Computed values

Formula & Space group & Case & Theory & Remark & Result \\
\hline
TiS & P63/mmc & (11-20) surface, 4.8 Å film & mBEEF & doubtful: it includes the strain energy of another functional's geometry & surface energy per unit area 1.00 J/m² \\
monoclinic C$_{16}$H$_{12}$CuN$_4$O$_4$ & C2/c, No. 15 & - & r2SCAN+rVV10 & - & site-projected magnetic moment of Cu 0.67 μ_B \\
M'-YTaO4 & P2/c & Ti on Ta's site & r2SCAN with HSE06 band edges & further charges may be stable & number of unpaired spins in charge state +1 0.00; number of unpaired spins in charge state -1 0.00; number of unpaired spins in charge state -2 1 \\
HfZr2Pd & P4/mmm & - & r²SCAN & - & perceptual lightness L* 84; CIE a* -2; colour coordinate b* 10; chroma in the CIE L*a*b* colour space 10 \\
triclinic NbO$_2$ (niobium(IV) oxide) & P$\bar{1}$, No. 2 & at 600 K & r²SCAN & metallic, and in good metals electrons carry most of the heat; the lattice part leaves out scattering by electrons, so may be too high & lattice heat conductivity 3.7 W/m·K; monoisotopic lattice thermal conductivity 3.7 W/m·K; lattice thermal conductivity at a grain size of 100 nm 3.0 W/m·K; thermal diffusivity of the lattice 1.2 mm²/s; volumetric specific heat at constant volume 3.01 MJ/(m³ K); specific-heat-weighted anharmonic phonon linewidth in percent of frequency 4.4 \\
amorphous Si$_{0.3636}$N$_{0.1818}$O$_{0.4545}$ & - & Co in an interstitial position & HSE & this method missed its lab check in oxides; a learned potential made the glass; HSE06 spreads holes too much in silica; only 3 of 6 sites gave a value & 1σ site-to-site variation in the vertical trap level above E$_V$, charge state change +1 to 0 0.38 eV \\
tetragonal Ca$_2$YbCu$_2$O$_4$Br$_2$ & I4/mmm, No. 139 & - & r2SCAN+U+rVV10 & - & Bader volume averaged over Ca sites 12.7 Å3; Bader volume averaged over Yb sites 12.4 Å3; Bader volume averaged over Cu sites 10.1 Å3; Bader volume averaged over O sites 11.7 Å3; Bader volume averaged over Br sites 34.0 Å3 \\
rhombohedral LuHCl & R$\bar{3}$m, No. 166 & p-type transport & r2SCAN + SOC & The undoped crystal's own electrons and holes change the coefficient by 10 μV/K or more up to 10²⁰ per cm³ at 300 K, up to 10²⁰ at 600 K and up to 10²⁰ at 900 K, and the second set's often at heavier doping and lower temperature too. Those values, of which some even have their sign reversed, hang on the overlap, and on giving electrons and holes the same relaxation time. r2SCAN can close a real gap. HSE06 gives these bands no gap & Seebeck coefficient α for a doping density of 1e+18/cm³ at room temperature -23 μV K⁻¹; Seebeck coefficient α for a doping density of 1e+19/cm³ at room temperature -23 μV K⁻¹; Seebeck coefficient α for a doping density of 1e+20/cm³ at room temperature -22 μV K⁻¹; Seebeck coefficient α for a doping density of 1e+21/cm³ at room temperature 7 μV K⁻¹ \\